DFT results

r²SCAN gives Ti3ZnCN (P-3m1) a Ti 3d partial density of states at the Fermi level per eV per Ti atom of 0.69, a Zn 3d partial density of states at the Fermi level per eV per Zn atom of 0.018, a C 2p partial density of states at the Fermi level per eV per C atom of 0.064 and a N 2p partial density of states at the Fermi level per eV per N atom of 0.070. r²SCAN gives Sc3WC3 (Cmcm) a wavelength of the dip in R(λ) of 400 nm and a reflectivity at the dip wavelength of 34 %. HSE predicts that MnPoI$_6$ (P-31m) has a largest unsigned sphere-projected magnetic moment among manganese sites of 4.63 Bohr magnetons. HSE gives substitutional nitrogen on the oxygen site (N$_\text{O}$) in orthorhombic silver sulphate (Fddd) a (+1/0) thermodynamic transition level above the valence band edge of 0.40 eV, a (+1/0) thermodynamic transition level below the conduction band edge of 2.61 eV, a (0/-1) thermodynamic transition level above the valence band edge of 1.24 eV and a (0/-1) thermodynamic transition level below the conduction band edge of 1.77 eV. r²SCAN predicts that CsSb4F13 (I-4) has an ab-plane hole mass of 6.6 mₑ and a hole eff. mass (c direction) of 5.6 mₑ. r²SCAN gives Zn$_2$Mg$_2$Sc$_3$ (C2/m) (remark: metallic, and in good metals electrons carry most of the heat) a B/G ratio of 1.64, a P-wave velocity V$_P$ of 5.51 km/s, a shear sound velocity of 3.19 km/s, an average sound speed v$_{avg}$ of 3.54 km/s, a Debye temperature (Θ$_D$) of 386 K and a κ$_{ph}$,min of 0.89 W m-1 K-1. r²SCAN predicts that YTaP$_2$O$_{12}$S (Cc) has a cohesive energy per atom with spin-orbit coupling (SOC) of 5.85 eV atom⁻¹. r2SCAN+rVV10 predicts that AgBi5Se8 (F-43m) has an E$_{hull}$ of 69 meV atom⁻¹, an energy of cohesion of 3.02 eV atom⁻¹, a density ρ of 6.81 g/cm3 and a formation energy per atom including spin-orbit coupling of -0.241 eV atom⁻¹. r²SCAN gives La4Pd3Ge (Pmm2) an absorption cross section per unit volume of a small sphere in water from 400 to 700 nm of 19 μm²/μm³ and an absorption cross section per unit volume of a small sphere in water from 700 to 1350 nm of 5.8 μm²/μm³. r²SCAN predicts that GaLiRb$_2$As$_2$ (Ibam) has an E$_g$ (r2SCAN, no SOC) of 1.49 eV. r2SCAN+rVV10 predicts that Mn$_9$Zn$_3$O$_{16}$ (P-4m2) has a ΔE$_f$ of -2.06 eV atom⁻¹. r²SCAN gives KSrPO4 (Pnma) an electron effective mass along [010] of 0.46 mₑ, an electron m* (∥ c) of 0.49 mₑ and an electron effective mass m$_e$* along the a direction of 0.50 mₑ. r2SCAN with HSE06 band edges predicts that the oxygen vacancy (V$_\text{O}$) in MoSr$_3$O$_6$ (P2$_1$/c) (lattice site 4e (0.18, 0.05, 0.28), growth environment where the defect forms most readily) (remark: further charges may be stable; From another starting structure this defect rearranged the whole cell, so a lower form exists, its energies are upper limits, and its levels may be wrong) has a formation energy at the VBM for charge state +2 of -5.06 eV and a formation energy at the VBM for charge state +1 of -2.51 eV. GGA-PBEsol predicts that SrO4 (C2/c) (+2.4% shear strain between [100] and [010]) has an average DOS within approximately ±0.2 eV of the Fermi level of 1.056 states/eV per atom, a strain energy of 0.392 meV atom⁻¹ and a shearing stress of 0.457 GPa. r2SCAN+rVV10 gives In$_7$Pt$_2$Ca (I4/mmm) a density ρ of 8.99 g/cm3, a decomposition energy (negative if stable) of 0 meV atom⁻¹, an energy of cohesion of 3.83 eV atom⁻¹ and a D(E$_F$) of 0.30 per eV per atom. r²SCAN predicts that the β-NaFeO2-type magnesium tin nitride (100) surface (MgSnN$_2$ termination above MgSnN$_2$) has an energy of occupied surface states above the valence band maximum of 0.74 eV, an energy of the lowest unoccupied surface state below the CBM of 0.33 eV and a half the trace of the surface stress tensor (tensile positive) of -1.3 N/m. r2SCAN+U+rVV10 shifted to the HSE06 gap predicts that Ni(CH$_3$O$_2$N$_2$)$_2$·2H$_2$O (C2/c) has a long-wavelength index of refraction of 1.61, a high-frequency dielectric constant ε$_∞$ of 2.58, an index of refraction at 589 nm of 1.62, a Δn (long-wavelength limit) of 0.157, a birefringence value (Δn) at λ = 589 nm of 0.164 and a V-number of 61. r²SCAN gives Ba6Gd2W3O18 (R-3m) a paramagnetic Curie temperature θ$_p$ of 0.42 K. optPBE-vdW predicts that the neutral nitrogen vacancy (V$_\text{N}$) (next to 1 Nb, 1 Ta and 4 Zr) in Nb$_3$TaZr$_4$N$_8$ (Amm2) (32-atom supercell) has an average DOS within approximately ±0.4 eV of the Fermi level of 0.409 states/eV per atom. r2SCAN, from the Fermi surface predicts that Y5AlS4 (I4/m) has an average Drude plasma frequency of 3.74 eV. r²SCAN predicts that the GaNaGeO$_4$ (123) surface (I-4) (remark: perhaps lowered by a distortion) has a surface energy σ of 1.11 J m⁻². r²SCAN predicts that Zr6InC (R-3) has an a of 8.642 Å and a unit-cell edge length c of 7.815 Å. GGA-PBEsol gives Pb3CdTe4 (R-3m) (+2.4% biaxial strain in the (0001) plane, other dimensions held) a calculated smallest direct gap of 0.669 eV. r²SCAN predicts that Al$_2$Mg$_2$CaN$_4$ (Cm) (for T = 300 K) has a phonon thermal conductivity in the a direction inside one 100 nm grain of 6.0 W m-1 K-1, a phonon thermal conductivity in the b direction inside one 100 nm grain of 12 W m-1 K-1 and a grain-interior phonon thermal conductivity parallel to c at 100 nm grain size of 6.4 W m-1 K-1. r2SCAN shifted to the HSE06 gap gives Na2MnNpS4 (P2/m) a long-wavelength index of refraction of 2.34, a high-frequency dielectric constant ε$_∞$ of 5.49, an index of refraction at 589 nm of 2.60, a Δn (long-wavelength limit) of 0.263, a birefringence value (Δn) at λ = 589 nm of 0.491 and a threshold energy for direct absorption of 1 per micrometer of 2.20 eV. r²SCAN predicts that TaSc$_3$C$_2$N$_2$ (R-3m) has a V/N of 11.5 Å^3/atom. r²SCAN gives Ag$_3$LaBa (Cmcm) a product of resistivity and electron mean free path along the least favourable axis of 48.4 ×10⁻¹⁶ Ω m² and a current spin polarisation P of -1 %. r²SCAN gives CuPdIrMg$_3$Y$_3$ (P-6) a ΔE$_f$ of -0.55 eV atom⁻¹. r²SCAN gives Gd$_2$BaO$_4$ (Pnma) (for T = 300 K) a κ$_{ph}$ ∥ a of 3.4 W m-1 K-1, a κ$_{ph}$ ∥ b of 7.2 W m-1 K-1 and a phonon thermal conductivity parallel to c of 3.0 W m-1 K-1. r2SCAN with HSE06 band edges predicts that substitutional silicon on the gallium site (Si$_\text{Ga}$) in Al$_3$GaP$_4$ (P-43m) has a (+1/0) thermodynamic transition level above the valence band edge of 2.15 eV and a (+1/0) thermodynamic transition level below the conduction band edge of 0.16 eV. r2SCAN+rVV10 predicts that CrCoS$_2$ (P-4m2) (remark: without LO-TO splitting) has a maximum zone-center phonon frequency (no LO-TO splitting) of 379 cm^-1. AMSET without the carriers' screening of phonons (r2SCAN's bands fitted to HSE06's, with spin-orbit coupling) predicts that PtRh$_3$Y$_3$LaSbTe$_3$ (Amm2) (temperature: 600, bands: hse06, carriers: holes, doping: 19) has a μ$_p$ at 600 K from AMSET of 258 cm2/V·s, a μ$_h$ (AMSET, 600 K, second-best axis) of 252 cm2/V·s, a relative contribution of polar optical phonons to hole scattering in the pure crystal at 600 K of 98 %, a 1/τ$_{POP}$ (holes, pure crystal, 600 K) of 26.1 per ps, a μ$_h$ (p = 10¹⁹ cm⁻³, 600 K, AMSET) of 185 cm2/V·s and an electrical conductivity σ computed with AMSET for 10¹⁹ cm⁻³ hole doping at 600 K of 297 S/cm.